Computed values

Calculations on conduction-band electrons in orthorhombic SrPtO3 (strontium platinum oxide) (No. 63) with HSE06 + SOC yield a Seebeck coefficient (1e+18 cm⁻³ doping, 600 K) of -800 uV/K, a Seebeck coefficient (1e+19 cm⁻³ doping, 600 K) of -602 uV/K, a Seebeck coefficient (1e+20 cm⁻³ doping, 600 K) of -404 uV/K and a Seebeck coefficient (1e+21 cm⁻³ doping, 600 K) of -214 uV/K. With r2SCAN + SOC, we obtain for conduction-band electrons in orthorhombic MoBaON2 (No. 20) (remark: The undoped crystal's own electrons and holes change the coefficient by 10 μV/K or more up to 10¹⁸ per cm³ at 900 K, and the second set's often at heavier doping and lower temperature too. Those values hang on the gap, and on giving electrons and holes the same relaxation time. r2SCAN usually makes a gap too narrow. HSE06 gives these bands a gap of 1.85 eV) a Seebeck coefficient (1e+18 cm⁻³ doping, 600 K) of -612 uV/K, a Seebeck coefficient (1e+19 cm⁻³ doping, 600 K) of -414 uV/K, a Seebeck coefficient (1e+20 cm⁻³ doping, 600 K) of -222 uV/K and a Seebeck coefficient (1e+21 cm⁻³ doping, 600 K) of -81 uV/K. With r2SCAN + SOC, we obtain for electrons in Sr7W4O19 (C2/m) a Seebeck coefficient (1e+18 cm⁻³ doping, 600 K) of -712 uV/K, a Seebeck coefficient (1e+19 cm⁻³ doping, 600 K) of -514 uV/K, a Seebeck coefficient (1e+20 cm⁻³ doping, 600 K) of -315 uV/K and a Seebeck coefficient (1e+21 cm⁻³ doping, 600 K) of -116 uV/K. Calculations on p-type conduction in hexagonal Ca7H12Cl2 (No. 174) with HSE06 + SOC yield a Seebeck coefficient (1e+18 cm⁻³ doping, 600 K) of 798 uV/K, a Seebeck coefficient (1e+19 cm⁻³ doping, 600 K) of 599 uV/K, a Seebeck coefficient (1e+20 cm⁻³ doping, 600 K) of 401 uV/K and a Seebeck coefficient (1e+21 cm⁻³ doping, 600 K) of 201 uV/K. Calculations on p-type conduction in rhombohedral MgZnTe2 (magnesium zinc telluride) (No. 160) with HSE06 + SOC yield a Seebeck coefficient (1e+18 cm⁻³ doping, 600 K) of 582 uV/K, a Seebeck coefficient (1e+19 cm⁻³ doping, 600 K) of 386 uV/K, a Seebeck coefficient (1e+20 cm⁻³ doping, 600 K) of 204 uV/K and a Seebeck coefficient (1e+21 cm⁻³ doping, 600 K) of 67 uV/K. With r2SCAN + SOC, we obtain for conduction-band electrons in rhombohedral PtTi3S8 (platinum titanium sulfide) (No. 166) (remark: The undoped crystal's own electrons and holes change the coefficient by 10 μV/K or more up to 10¹⁸ per cm³ at 300 K, up to 10¹⁹ at 600 K and up to 10²⁰ at 900 K, and the second set's often at heavier doping and lower temperature too. Those values, of which some even have their sign reversed, hang on the gap, and on giving electrons and holes the same relaxation time. r2SCAN usually makes a gap too narrow. HSE06 gives these bands a gap of 0.74 eV) a Seebeck coefficient (1e+18 cm⁻³ doping, 600 K) of 55 uV/K, a Seebeck coefficient (1e+19 cm⁻³ doping, 600 K) of -215 uV/K, a Seebeck coefficient (1e+20 cm⁻³ doping, 600 K) of -272 uV/K and a Seebeck coefficient (1e+21 cm⁻³ doping, 600 K) of -149 uV/K. With r2SCAN + SOC, we obtain for conduction-band electrons in triclinic CaB4O6F2 (No. 2) a Seebeck coefficient (1e+18 cm⁻³ doping, 600 K) of -531 uV/K, a Seebeck coefficient (1e+19 cm⁻³ doping, 600 K) of -335 uV/K, a Seebeck coefficient (1e+20 cm⁻³ doping, 600 K) of -153 uV/K and a Seebeck coefficient (1e+21 cm⁻³ doping, 600 K) of -42 uV/K. Calculations on p-type conduction in tetragonal AgCd2GaSe4 (silver cadmium gallium selenide) (No. 121) with r2SCAN + SOC (remark: The undoped crystal's own electrons and holes change the coefficient by 10 μV/K or more up to 10¹⁸ per cm³ at 900 K, and the second set's often at heavier doping and lower temperature too. Those values hang on the gap, and on giving electrons and holes the same relaxation time. r2SCAN usually makes a gap too narrow. HSE06 gives these bands a gap of 1.39 eV) yield a Seebeck coefficient (1e+18 cm⁻³ doping, 600 K) of 628 uV/K, a Seebeck coefficient (1e+19 cm⁻³ doping, 600 K) of 432 uV/K, a Seebeck coefficient (1e+20 cm⁻³ doping, 600 K) of 250 uV/K and a Seebeck coefficient (1e+21 cm⁻³ doping, 600 K) of 116 uV/K. Calculations on conduction-band electrons in tetragonal Ba3SrTi4O12 (barium strontium titanium oxide) (No. 107) with HSE06 + SOC yield a Seebeck coefficient (1e+18 cm⁻³ doping, 600 K) of -613 uV/K, a Seebeck coefficient (1e+19 cm⁻³ doping, 600 K) of -415 uV/K, a Seebeck coefficient (1e+20 cm⁻³ doping, 600 K) of -225 uV/K and a Seebeck coefficient (1e+21 cm⁻³ doping, 600 K) of -68 uV/K. With HSE06 + SOC, we obtain for conduction-band electrons in rhombohedral SrCa8Sb6 (strontium calcium antimonide) (No. 148) a Seebeck coefficient (1e+18 cm⁻³ doping, 600 K) of -636 uV/K, a Seebeck coefficient (1e+19 cm⁻³ doping, 600 K) of -438 uV/K, a Seebeck coefficient (1e+20 cm⁻³ doping, 600 K) of -247 uV/K and a Seebeck coefficient (1e+21 cm⁻³ doping, 600 K) of -86 uV/K. Calculations on electrons in Y6Ge3S14 (P3) with r2SCAN + SOC yield a Seebeck coefficient (1e+18 cm⁻³ doping, 600 K) of -663 uV/K, a Seebeck coefficient (1e+19 cm⁻³ doping, 600 K) of -465 uV/K, a Seebeck coefficient (1e+20 cm⁻³ doping, 600 K) of -270 uV/K and a Seebeck coefficient (1e+21 cm⁻³ doping, 600 K) of -97 uV/K. Calculations on electrons in ScTaIr2Sb2 (Pmn21) with r2SCAN + SOC (remark: The undoped crystal's own electrons and holes change the coefficient by 10 μV/K or more up to 10¹⁹ per cm³ at 900 K, and the second set's often at heavier doping and lower temperature too. Those values hang on the gap, and on giving electrons and holes the same relaxation time. HSE06 gives these bands a gap of 1.12 eV) yield a Seebeck coefficient (1e+18 cm⁻³ doping, 600 K) of -540 uV/K, a Seebeck coefficient (1e+19 cm⁻³ doping, 600 K) of -348 uV/K, a Seebeck coefficient (1e+20 cm⁻³ doping, 600 K) of -176 uV/K and a Seebeck coefficient (1e+21 cm⁻³ doping, 600 K) of -64 uV/K.